crystal & space group & method & result \\
\hline
rhombohedral GeSn & R-3m & PBE & cell volume V (hexagonal axes) 364.5 Å³; number of formula units Z 6; volume per atom 30.38 Å³ \\
tetragonal silver indium ditelluride & P-4m2 & r²SCAN & cell volume 136.0 Å³; number of formula units Z 1 \\
trigonal Ga$_{5}$InN$_{6}$ & P3m1 & PBEsol & unit cell volume 144.3 Å³; number of atoms in the cell 12 \\
LiYPo2 & R-3m & r²SCAN & unit cell volume (hexagonal axes, 12 atoms) 371.7 Å³ \\
Cd4Pd2GaAl & P-6m2 & SevenNet-l3i5 (machine-learned potential) & unit cell volume 152.0 Å³; number of formula units Z 1 \\
Mg3BN3 & P4/mmm & r²SCAN0 & conventional cell volume 73.37 Å³; number of formula units Z 1 \\
perovskite bismuth indate & Pna2$_{1}$ & MACE-MPA-0 (machine-learned potential) & cell volume V (20 atoms) 291.7 Å³; volume per atom 14.58 Å³ \\
monoclinic Al$_{2}$CsRbS$_{4}$ & C2 & PBEsol & cell volume V 464.0 Å³; number of atoms in the cell 16; volume per atom 29.00 Å³ \\
Be2Mg2SeTe3 & P-4m2 & r²SCAN & conventional cell volume (8 atoms) 209.9 Å³ \\
Pd8SbTe2 & C2/m & PBEsol & unit cell volume (22 atoms) 365.5 Å³ \\
HfWN2 & P-3m1 & r²SCAN & unit-cell volume (Z = 1) 43.44 Å³; volume per atom 10.86 Å³ \\
trigonal Al$_{2}$As$_{2}$GaP & P3m1 & GFN1-xTB (tight binding) & unit-cell volume (Z = 1) 132.5 Å³ \\
monoclinic NP$_{2}$Ti$_{6}$ & C2/m & r²SCAN & volume of the conventional unit cell 248.8 Å³; number of atoms in the cell 18; volume per atom 13.82 Å³ \\
hexagonal BiCa$_{3}$N & P6$_{3}$/mmc & r²SCAN+rVV10 & unit-cell volume (20 atoms) 474.2 Å³; volume per atom 23.71 Å³ \\
orthorhombic C$_{14}$H$_{8}$Br$_{2}$O$_{2}$ & P2$_{1}$2$_{1}$2 & r²SCAN+rVV10 & cell volume V (52 atoms) 583.4 Å³ \\
orthorhombic Au$_{3}$InNi$_{3}$Sn & Pmm2 & r²SCAN & conventional cell volume 137.1 Å³; number of atoms in the cell 8 \\